We ran r²SCAN + SOC on Ni₄PdPt₄ in I4/mmm, no. 139 and found that its magnetic anisotropy constant is -3.98 MJ/m³, its magnetic anisotropy energy is -0.75 meV per magnetic atom and its spin magnetisation is 0.53 T.
When ScZrFe₁₀ in Pmmm, no. 47 is calculated with r²SCAN + SOC, the magnetic anisotropy constant is 0.0093 MJ/m³, the magnetic anisotropy energy is 0.0010 meV per magnetic atom and the spin magnetisation is 1.59 T.
When SrFeAgP in P4/nmm, no. 129 is calculated with r²SCAN + SOC, the magnetic anisotropy constant is 0.28 MJ/m³ and the magnetic anisotropy energy is 0.15 meV per magnetic atom.
We ran r²SCAN + SOC on Hf₃VRh₂ in P4/mmm, no. 123 and found that its magnetic anisotropy constant is 1.34 MJ/m³ and its magnetic anisotropy energy is 0.88 meV per magnetic atom.
When MnPd₂Pt₉ in P4/mmm, no. 123 is calculated with r²SCAN + SOC, the magnetic anisotropy constant is 0.75 MJ/m³, the magnetic anisotropy energy is 0.85 meV per magnetic atom, the magnetic anisotropy field is 5.4 T, the magnetic hardness parameter is 2.77, the bound on the energy product is 25 kJ/m³ and the spin magnetisation is 0.35 T.